Simulation summary

Compound	Symmetry	Method	Longitudinal elastic stiffness given to AMSET [GPa]
ordered AgGa₀.₅Al₀.₅Te₂	I4̄	strained cells' stresses (r²SCAN+rVV10)	73